DFT results

When the hafnium nickel arsenide Hf6NiAs2 [P-62m, hexagonal] is calculated with r2SCAN, the E_above_hull is 0.0 meV per atom, the cohesive energy is 6.14 eV/atom, the DOS(E_F) is 0.58 per eV per atom, the unrenormalised electronic heat capacity coefficient is 12.24 mJ/(mol K²), the crystallographic density D_x is 12.62 g/cm³ and the ΔH_f (incl. SOC) is -0.744 eV/atom.
When the scandium hafnium iron arsenide Sc3Hf3FeAs2 [P-62m, hexagonal] is calculated with r2SCAN, the E_above_hull is 79 meV per atom, the cohesive energy is 5.32 eV/atom, the DOS(E_F) is 0.59 per eV per atom, the unrenormalised electronic heat capacity coefficient is 12.51 mJ/(mol K²), the crystallographic density D_x is 8.21 g/cm³ and the ΔH_f (incl. SOC) is -0.702 eV/atom.